{"formula": "orthorhombic Ni₃AuN", "sg": "No. 65", "xc": "r²SCAN", "field gradient Vzz (N) [×10²¹ V/m²]": -1.64, "field gradient's asymmetry (N)": 0.29, "quadrupole coupling size (N) [MHz]": 0.809, "highest NQR line (N) [MHz]": 0.665}
{"formula": "monoclinic RbMnSbTe₃", "sg": "No. 11", "xc": "r2SCAN+rVV10", "field gradient Vzz (Rb) [×10²¹ V/m²]": -1.50, "field gradient's asymmetry (Rb)": 0.32, "quadrupole coupling size (Rb) [MHz]": 4.85, "highest NQR line (Rb) [MHz]": 2.47, "field gradient Vzz (Mn) [×10²¹ V/m²]": -0.99, "field gradient's asymmetry (Mn)": 0.08}
{"formula": "orthorhombic Rb₈Sb₂Se", "sg": "No. 71", "xc": "r2SCAN+rVV10", "field gradient Vzz (Sb) [×10²¹ V/m²]": -5.72, "field gradient's asymmetry (Sb)": 0.39, "quadrupole coupling size (Sb) [MHz]": 75.1, "highest NQR line (Sb) [MHz]": 21.9, "field gradient Vzz (Se) [×10²¹ V/m²]": 6.90, "field gradient's asymmetry (Se)": 0.11}
{"formula": "orthorhombic Nb₃BP", "sg": "No. 63", "xc": "r²SCAN", "field gradient Vzz (B) [×10²¹ V/m²]": -0.32, "field gradient's asymmetry (B)": 0.39, "quadrupole coupling size (B) [MHz]": 0.315, "highest NQR line (B) [MHz]": 0.162, "field gradient Vzz (P) [×10²¹ V/m²]": -2.37, "field gradient's asymmetry (P)": 0.77}
{"formula": "CaFe2Si2", "sg": "I4/mmm", "xc": "r²SCAN", "field gradient Vzz (Si) [×10²¹ V/m²]": 1.84, "field gradient's asymmetry (Si)": 0.03}
{"formula": "monoclinic LaPd₈In₂", "sg": "No. 12", "xc": "r²SCAN", "field gradient Vzz (La) [×10²¹ V/m²]": -3.95, "field gradient's asymmetry (La)": 0.44, "quadrupole coupling size (La) [MHz]": 19.7, "highest NQR line (La) [MHz]": 4.14, "field gradient Vzz (In) [×10²¹ V/m²]": -5.52, "field gradient's asymmetry (In)": 0.53}
{"formula": "hexagonal NaMo₃Se₃", "sg": "No. 176", "xc": "r²SCAN", "field gradient Vzz (Na) [×10²¹ V/m²]": -0.06, "field gradient's asymmetry (Na)": 0.00, "quadrupole coupling size (Na) [MHz]": 0.162, "highest NQR line (Na) [MHz]": 0.081, "field gradient Vzz (Mo) [×10²¹ V/m²]": -6.53, "field gradient's asymmetry (Mo)": 0.83}
{"formula": "tetragonal Cs₂GeCl₅F", "sg": "No. 107", "xc": "r2SCAN+rVV10", "field gradient Vzz (Cs) [×10²¹ V/m²]": 3.90, "field gradient's asymmetry (Cs)": 0.13, "quadrupole coupling size (Cs) [MHz]": 0.324, "highest NQR line (Cs) [MHz]": 0.069, "field gradient Vzz (Ge) [×10²¹ V/m²]": -2.71, "field gradient's asymmetry (Ge)": 0.00}
{"formula": "hexagonal Sc₃RuAl₃Ge₂", "sg": "No. 189", "xc": "r²SCAN", "field gradient Vzz (Sc) [×10²¹ V/m²]": -1.98, "field gradient's asymmetry (Sc)": 0.67, "quadrupole coupling size (Sc) [MHz]": 10.6, "highest NQR line (Sc) [MHz]": 2.15, "field gradient Vzz (Ru) [×10²¹ V/m²]": 1.22, "field gradient's asymmetry (Ru)": 0.00}
{"formula": "tetragonal Sc₂CuZn", "sg": "No. 123", "xc": "r²SCAN", "field gradient Vzz (Sc) [×10²¹ V/m²]": 0.31, "field gradient's asymmetry (Sc)": 0.72, "quadrupole coupling size (Sc) [MHz]": 1.63, "highest NQR line (Sc) [MHz]": 0.331, "field gradient Vzz (Cu) [×10²¹ V/m²]": 0.84, "field gradient's asymmetry (Cu)": 0.00}
{"formula": "orthorhombic SrMg₁₄FeO₁₆", "sg": "No. 47", "xc": "r2SCAN+U", "field gradient Vzz (Sr) [×10²¹ V/m²]": -13.4, "field gradient's asymmetry (Sr)": 0.01, "quadrupole coupling size (Sr) [MHz]": 99.1, "highest NQR line (Sr) [MHz]": 16.5, "field gradient Vzz (Fe) [×10²¹ V/m²]": 9.65, "field gradient's asymmetry (Fe)": 0.33}
{"formula": "tetragonal TaNbVRh", "sg": "No. 99", "xc": "r²SCAN", "field gradient Vzz (Ta) [×10²¹ V/m²]": 0.50, "field gradient's asymmetry (Ta)": 0.00, "quadrupole coupling size (Ta) [MHz]": 38.5, "highest NQR line (Ta) [MHz]": 8.24, "field gradient Vzz (Nb) [×10²¹ V/m²]": -0.22, "field gradient's asymmetry (Nb)": 0.00}
{"formula": "cubic Na₆CaI₈", "sg": "No. 225", "xc": "r2SCAN+rVV10", "field gradient Vzz (Na) [×10²¹ V/m²]": 0.014, "field gradient's asymmetry (Na)": 0.11, "quadrupole coupling size (Na) [MHz]": 0.035, "highest NQR line (Na) [MHz]": 0.018, "field gradient Vzz (Ca) [×10²¹ V/m²]": 0.00}
{"formula": "tetragonal La₄ZrAs₅", "sg": "No. 79", "xc": "r2SCAN+rVV10", "field gradient Vzz (La) [×10²¹ V/m²]": 4.03, "field gradient's asymmetry (La)": 0.08, "quadrupole coupling size (La) [MHz]": 20.1, "highest NQR line (La) [MHz]": 4.30, "field gradient Vzz (Zr) [×10²¹ V/m²]": 7.62, "field gradient's asymmetry (Zr)": 0.00}
{"formula": "hexagonal InNb₄S₈", "sg": "No. 194", "xc": "r²SCAN", "field gradient Vzz (In) [×10²¹ V/m²]": -5.25, "field gradient's asymmetry (In)": 0.00, "quadrupole coupling size (In) [MHz]": 98.1, "highest NQR line (In) [MHz]": 16.3}
{"formula": "KCeAgS3", "sg": "Cmcm", "xc": "r2SCAN+rVV10", "field gradient Vzz (K) [×10²¹ V/m²]": 0.29, "field gradient's asymmetry (K)": 0.35, "quadrupole coupling size (K) [MHz]": 0.417, "highest NQR line (K) [MHz]": 0.213, "field gradient Vzz (Ag) [×10²¹ V/m²]": -3.86, "field gradient's asymmetry (Ag)": 0.23}
{"formula": "rhombohedral Y₂GeAt₂", "sg": "No. 166", "xc": "r2SCAN+rVV10", "field gradient Vzz (Y) [×10²¹ V/m²]": 0.22, "field gradient's asymmetry (Y)": 0.00, "field gradient Vzz (Ge) [×10²¹ V/m²]": 0.41, "field gradient's asymmetry (Ge)": 0.00, "quadrupole coupling size (Ge) [MHz]": 1.93, "highest NQR line (Ge) [MHz]": 0.322}
{"formula": "YSb2", "sg": "Cmce", "xc": "r2SCAN+rVV10", "field gradient Vzz (Y) [×10²¹ V/m²]": 2.14, "field gradient's asymmetry (Y)": 0.52}
{"formula": "LaCuAu11", "sg": "C2/m", "xc": "r²SCAN", "field gradient Vzz (Cu) [×10²¹ V/m²]": 3.16, "field gradient's asymmetry (Cu)": 0.61, "quadrupole coupling size (Cu) [MHz]": 16.8, "highest NQR line (Cu) [MHz]": 8.93}
{"formula": "Y2Au4Zn", "sg": "C2/m", "xc": "r²SCAN", "field gradient Vzz (Y) [×10²¹ V/m²]": 5.53, "field gradient's asymmetry (Y)": 0.09, "field gradient Vzz (Zn) [×10²¹ V/m²]": -8.07, "field gradient's asymmetry (Zn)": 0.08, "quadrupole coupling size (Zn) [MHz]": 23.8, "highest NQR line (Zn) [MHz]": 7.13}
{"formula": "triclinic C₁₂H₁₂CoN₁₀O₁₀S₂", "sg": "No. 2", "xc": "r2SCAN+rVV10", "field gradient Vzz (Co) [×10²¹ V/m²]": 12.8, "field gradient's asymmetry (Co)": 0.99, "quadrupole coupling size (Co) [MHz]": 130, "highest NQR line (Co) [MHz]": 24.9, "field gradient Vzz (S) [×10²¹ V/m²]": -7.47, "field gradient's asymmetry (S)": 0.45}
{"formula": "trigonal SrPdPt₂Ge₂", "sg": "No. 164", "xc": "r²SCAN", "field gradient Vzz (Sr) [×10²¹ V/m²]": -2.43, "field gradient's asymmetry (Sr)": 0.00, "quadrupole coupling size (Sr) [MHz]": 18.0, "highest NQR line (Sr) [MHz]": 2.99, "field gradient Vzz (Pd) [×10²¹ V/m²]": 2.71, "field gradient's asymmetry (Pd)": 0.00}
{"formula": "orthorhombic RaCe₂EuO₆", "sg": "No. 26", "xc": "r²SCAN", "field gradient Vzz (Ra) [×10²¹ V/m²]": -18.9, "field gradient's asymmetry (Ra)": 0.94}
{"formula": "HfPdGe", "sg": "P-62m", "xc": "r²SCAN", "field gradient Vzz (Hf) [×10²¹ V/m²]": 2.10, "field gradient's asymmetry (Hf)": 0.79, "quadrupole coupling size (Hf) [MHz]": 171, "highest NQR line (Hf) [MHz]": 34.3, "field gradient Vzz (Pd) [×10²¹ V/m²]": -3.42, "field gradient's asymmetry (Pd)": 0.72}
{"formula": "Au2SnGe", "sg": "R-3m", "xc": "r²SCAN", "field gradient Vzz (Sn) [×10²¹ V/m²]": -0.78, "field gradient's asymmetry (Sn)": 0.03, "field gradient Vzz (Ge) [×10²¹ V/m²]": 3.42, "field gradient's asymmetry (Ge)": 0.01, "quadrupole coupling size (Ge) [MHz]": 16.2, "highest NQR line (Ge) [MHz]": 2.70}
{"formula": "orthorhombic ScFeOs", "sg": "No. 74", "xc": "r²SCAN", "field gradient Vzz (Sc) [×10²¹ V/m²]": -0.62, "field gradient's asymmetry (Sc)": 0.29, "quadrupole coupling size (Sc) [MHz]": 3.31, "highest NQR line (Sc) [MHz]": 0.704, "field gradient Vzz (Fe) [×10²¹ V/m²]": -5.67, "field gradient's asymmetry (Fe)": 0.06}
{"formula": "tetragonal CaNi₂O₄", "sg": "No. 141", "xc": "r2SCAN+U", "field gradient Vzz (Ca) [×10²¹ V/m²]": -4.25, "field gradient's asymmetry (Ca)": 0.00, "quadrupole coupling size (Ca) [MHz]": 4.19, "highest NQR line (Ca) [MHz]": 0.898, "field gradient Vzz (Ni) [×10²¹ V/m²]": -1.37, "field gradient's asymmetry (Ni)": 0.91}
{"formula": "Ba2RhTaO6", "sg": "P63/mmc", "xc": "r²SCAN", "field gradient Vzz (Rh) [×10²¹ V/m²]": 1.60, "field gradient's asymmetry (Rh)": 0.00, "field gradient Vzz (Ta) [×10²¹ V/m²]": 4.27, "field gradient's asymmetry (Ta)": 0.00, "quadrupole coupling size (Ta) [MHz]": 327, "highest NQR line (Ta) [MHz]": 70.1}
{"formula": "orthorhombic FeNi₅", "sg": "No. 65", "xc": "r²SCAN", "field gradient Vzz (Fe) [×10²¹ V/m²]": -0.66, "field gradient's asymmetry (Fe)": 0.18}
{"formula": "orthorhombic Hf₃Rh₄Si₄", "sg": "No. 71", "xc": "r²SCAN", "field gradient Vzz (Rh) [×10²¹ V/m²]": -5.06, "field gradient's asymmetry (Rh)": 0.48}
{"formula": "CrRhAsO6", "sg": "P-31c", "xc": "r2SCAN+U", "field gradient Vzz (Cr) [×10²¹ V/m²]": 1.88, "field gradient's asymmetry (Cr)": 0.00, "quadrupole coupling size (Cr) [MHz]": 6.83, "highest NQR line (Cr) [MHz]": 3.42, "field gradient Vzz (Rh) [×10²¹ V/m²]": 3.72, "field gradient's asymmetry (Rh)": 0.00}
{"formula": "RbNaTeBr6", "sg": "P312", "xc": "r2SCAN+rVV10", "field gradient Vzz (Rb) [×10²¹ V/m²]": -0.90, "field gradient's asymmetry (Rb)": 0.00, "quadrupole coupling size (Rb) [MHz]": 2.90, "highest NQR line (Rb) [MHz]": 1.45, "field gradient Vzz (Na) [×10²¹ V/m²]": 0.18, "field gradient's asymmetry (Na)": 0.00}